Bi1 Cu1 In4 Se8 (space group R3m, no. 160) was studied in r2SCAN+rVV10, where its Bi 6s orbital occupancy per atom equals 2.0, its occupied Bi 6s band centre relative to E_F equals -9.99 eV, its Bi 6p orbital occupancy per atom equals 2.3, its Cu 3d orbital occupancy per atom equals 9.8, its occupied Cu 3d band centre relative to E_F equals -1.46 eV and its In 5s orbital occupancy per atom equals 1.0.